| Compound | Symmetry | Case | Functional | Result |
|---|---|---|---|---|
| δ-germanium disulfide | - | negative charge carriers (e⁻) | r²SCAN with spin–orbit coupling | maximum power factor divided by relaxation time at 300 K 8.0 ×10¹⁰ W/(m K² s); maximum power factor divided by relaxation time at 600 K 19 ×10¹⁰ W/(m K² s); maximum power factor divided by relaxation time at 900 K 26 ×10¹⁰ W/(m K² s) |
| BaCl2·H2O | Pnma, #62 | negative charge carriers (e⁻) | r²SCAN with spin–orbit coupling | peak thermoelectric power factor per relaxation time at 300 K for a thermopower magnitude of 100 μV/K or more 4.1 ×10¹⁰ W/(m K² s) |